Calculations on K2Pd3S4 (Fddd) with r2SCAN+rVV10 yield a total magnetic moment of 0.00 μB per formula unit. With DFT (r2SCAN), we obtain for Rh$_{2}$FeGa (No. 123) a total magnetic moment of 0.00 μB per formula unit. Calculations on Rb10MoAs14O2S2I2 (P1) with DFT (r2SCAN) yield a total spin moment of 0.00 μB/formula unit. With r2SCAN+rVV10, we obtain for Ge$_{4}$Te$_{2}$IBr$_{3}$ (No. 160) a magnetic moment of 0.00 μB per formula unit. Calculations on Ca8Bi5Te (I-4) with r2SCAN+rVV10 yield a total magnetic moment of 0.00 μB per formula unit. Calculations on Mg$_{2}$Ag$_{5}$Ga$_{3}$ (No. 166) with DFT (PBE) yield a total spin moment of 0.00 μB/formula unit. Calculations on K$_{3}$Mn$_{2}$HfO$_{6}$ (No. 5) with r2SCAN+U (remark: the magnetic order is undecided) yield a total magnetic moment per formula unit of 9.0 μB. With DFT (r2SCAN), we obtain for ZrGe3As4 (R-3m) a net moment of 0.00 μB/formula unit. With r2SCANh, we obtain for Ba7SrTa16O48 (P-31m) a magnetic moment of 0.00 μB/formula unit. Calculations on PbNbS$_{2}$ (No. 194) with DFT (r2SCAN) yield a total magnetic moment per formula unit of 0.00 μB. With DFT (PBE), we obtain for Lu$_{2}$NiSi (No. 38) a total spin moment per formula unit of 0.00 μB. Calculations on Ac$_{2}$PdTl$_{4}$In$_{4}$ (No. 123) with DFT (r2SCAN) yield a magnetic moment of 0.00 μB per formula unit. With r2SCAN+rVV10, we obtain for Ge$_{3}$As$_{4}$ (No. 129) a total spin moment of 0.00 μB/formula unit. Calculations on CoCl$_{2}$ (cobalt dichloride) (No. 137) with r2SCAN+U+rVV10 yield a net moment per formula unit of 0.00 μB. With r2SCAN+rVV10, we obtain for ScNbF7 (C2/m) a total magnetic moment per formula unit of 0.00 μB. With AM05, we obtain for Ba$_{2}$NiMoSe$_{6}$ (No. 225) (remark: another spin order may be lower) a total spin moment of 0.66 μB per formula unit.